Q: What does r2SCAN+D3(BJ) give for Ga2 Mg1 Se2 Te2 (C2) (+2% isotropic strain within the (100) plane)?
A: The cell volume per atom is 29.0 Å^3/atom.

Q: What does r2SCAN meta-GGA give for Y2FeRh2Ir2B4 (Fmmm)?
A: The average interband dielectric loss factor ε″ over the 800–2500 nm band is 25.

Q: What does HSE06 + spin-orbit coupling give for conduction electrons in chalcopyrite CuInS2 (I-42d)?
A: The 300 K Seebeck coefficient when doped to 1e+18 carriers per cubic centimeter is -250 uV/K, the 300 K Seebeck coefficient when doped to 1e+19 carriers per cubic centimeter is -93 uV/K and the 300 K Seebeck coefficient when doped to 1e+20 carriers per cubic centimeter is -27 uV/K.

Q: What does r2SCAN meta-GGA give for SrNi2AsP (I4mm)?
A: The interband imaginary permittivity ε″ at 3 eV is 5.3 and the interband imaginary permittivity ε″ at 5 eV is 6.8.

Task: estimate the r2SCAN+rVV10 result for ordered W0.5Mo0.5Te2 (P-6m2).
Answer: specific heat at constant volume at 298 K 0.180 J/g·K

Task: estimate the r2SCAN meta-GGA result for Ca1 Mg2 Zn10 (Fmmm).
Answer: n(Zn 3d) per atom summed over filled states 10 and band center ε_3d − EF of occupied Zn states -7.60 eV

Task: estimate the r2SCAN+U+rVV10 result for F3 H2 O2 Pb1 V1 (P-1).
Answer: energy above hull (E_hull) 4 meV/atom, D_calc 5.66 g/cc and formation enthalpy with spin-orbit coupling -2.138 eV/atom

Task: estimate the r2SCAN meta-GGA result for Ga1 N1 Ta1 Ti1 (P-6m2).
Answer: N(EF) with SOC 0.51 per eV per atom

Q: What does r2SCAN with HSE06 band edges give for Zr on Mg's site in Mg6ZrO8 (Fm-3m) (in the growth that favours it most) (remark: The perfect crystal gains by a distortion that a defect or a carrier set off in another calculation, so it is probably unstable at 0 K, and these numbers are for the undistorted form)?
A: The defect formation energy at mid-gap is -1.13 eV.

Q: What does HSE06 + spin-orbit coupling give for p-type carriers in Ba1 Ca1 Sn1 (Pnma)?
A: The (S²σ/τ)_max at T = 300 K is 8.5 ×10¹⁰ W/(m K² s), the (S²σ/τ)_max at T = 600 K is 15 ×10¹⁰ W/(m K² s) and the (S²σ/τ)_max at T = 900 K is 22 ×10¹⁰ W/(m K² s).

Q: What does r2SCAN meta-GGA give for Ag1 Dy1 Pb1 (P6_3mc)?
A: The modulus of rigidity (G) is 38.5 GPa, the Young's modulus (Y) is 98.0 GPa, the Poisson's ratio (μ) is 0.27, the D_calc is 10.8 g/cc, the K is 70.8 GPa and the universal anisotropy is 0.24.

Q: What does r2SCAN+U+rVV10 give for Cl6 Cu1 Sc1 Tl1 (C2)?
A: The shortest Cu–Cl bond length is 2.29 Å, the shortest Sc–Cl bond length is 2.41 Å and the shortest Tl–Cl bond length is 3.12 Å.

Q: What does r2SCAN and r2SCAN+U give for CoInTeO6 (P312)?
A: The ordinary refractive index is 2.320 and the refractive index for light polarized along the c axis is 2.042.

Task: estimate the r2SCAN meta-GGA result for F7 Sn1 Y1 (P2_1).
Answer: shortest Sn–F bond length 1.96 Å and shortest Y–F bond length 2.16 Å

Task: estimate the r2SCAN+rVV10 with HSE06 band edges result for a Mo_Nb center in K3 Nb1 Se4 (Pnma).
Answer: luminescence band width at 300 K for capture of an electron by the defect with charge +1 0.35 eV

Task: estimate the r2SCAN shifted to the HSE06 gap result for Ag5ZnF8 (I-4).
Answer: computed E_onset − Eg 0.21 eV, photon energy hν at the 10 per micron onset of direct absorption 1.99 eV, direct-transition absorption coefficient α(589 nm) 39 per μm and ideal solar cell efficiency for a 0.5 μm thick absorber with direct absorption only 21.0 %

Q: What does r2SCAN meta-GGA give for LaCo2In (Pmma)?
A: The largest sphere-integrated spin magnetisation is 1.95 μ_B and the energy difference E_non-AM − EAM between the most stable non-altermagnetic and altermagnetic orders is -182 meV per magnetic atom.

Q: What does r2SCAN+rVV10 give for a vertical PbI2/PtO2 heterostructure of monolayers?
A: The interface binding energy is 11.49 meV/Å^2 and the interlayer distance d is 3.168 Å.

Q: What does rMS-RPBEl give for a neutral B interstitial in CaPd2Zn2 (I4/mmm) (30-atom cell, from the pure elements) (remark: doubtful: it includes the strain energy of another functional's geometry)?
A: The defect formation energy is 1.01 eV.

Task: estimate the r2SCAN+rVV10 result for Ag4 Br8 Ca1 (R-3m).
Answer: net magnetic moment μ 0.15 μ_B/atom

Task: estimate the PET-OMat-S (machine-learned potential) result for Al1 Fe1 Ni1 Ti1 (F-43m).
Answer: lowest zone-center optical phonon frequency (negative if imaginary) 206.9 cm-1

Task: estimate the r2SCAN+rVV10 result for I41md NbAs(001) on Pm-3m MgAg(100).
Answer: shortest film–substrate distance 2.68 Å

Task: estimate the r2SCAN meta-GGA result for Ba2 Bi1 Ca1 O5 (Cmc2_1).
Answer: barium 5d density of states at the Fermi energy per eV per barium atom 0.011, calcium 3d density of states at the Fermi energy per eV per calcium atom 0.015, bismuth 6s density of states at the Fermi energy per eV per bismuth atom 0.20, bismuth 6p density of states at the Fermi energy per eV per bismuth atom 0.030 and oxygen 2p density of states at the Fermi energy per eV per oxygen atom 0.12

Task: estimate the r2SCANh result for Na2 O4 U1 (Fd-3m).
Answer: net magnetic moment μ 0.00 μ_B/atom

Task: estimate the r2SCAN meta-GGA result for Ta5 V1 (Cmcm).
Answer: heat of formation 0.04 eV/atom

Task: estimate the r2SCAN+U result for Mo1 O3 Sr1 (C2/m).
Answer: net magnetic moment μ 0.00 μ_B/atom

Task: estimate the r2SCAN meta-GGA result for In2 La1 Sc1 Zn2 (P3m1).
Answer: lanthanum 5d density of states at the Fermi energy per eV per lanthanum atom 0.36, lanthanum 4f density of states at the Fermi energy per eV per lanthanum atom 0.022, scandium 3d density of states at the Fermi energy per eV per scandium atom 0.45, zinc 3d density of states at the Fermi energy per eV per zinc atom 0.007, indium 5s density of states at the Fermi energy per eV per indium atom 0.005 and indium 5p density of states at the Fermi energy per eV per indium atom 0.14

Q: What does r2SCAN meta-GGA give for Rb2 S4 Zn3 (Ibam)?
A: The C44 is 17.2 GPa, the C55 is 12.1 GPa and the C66 is 27.4 GPa.

Task: estimate the r2SCAN+U result for ZnMn2(PO4)2·H2O (P2_1/c).
Answer: effective mass of holes at 9° to the c-axis 18 m_e and mh* (∥ b) 38 m_e

Q: What does HSE06 + spin-orbit coupling give for a GaAs/Ga0.5625In0.4375As heterostructure grown on GaAs(001)?
A: The conduction band offset Ec(In0.4375Ga0.5625As) − Ec(GaAs) is -0.357 eV, the valence band offset Ev(GaAs) − Ev(In0.4375Ga0.5625As) is -0.163 eV, the computed band gap Eg of GaAs is 1.304 eV and the computed band gap Eg of Ga0.5625In0.4375As is 0.784 eV.

Task: estimate the r2SCAN meta-GGA result for Fe1 W1 (Pm-3m).
Answer: net magnetic moment μ 0.97 μ_B/atom

Task: estimate the r2SCAN+rVV10 result for the (10-11) surface of SrGa2Sb2 (R-3m) (ending in Ga over Sb).
Answer: displacement of surface gallium atoms away from the middle of the slab -0.56 Å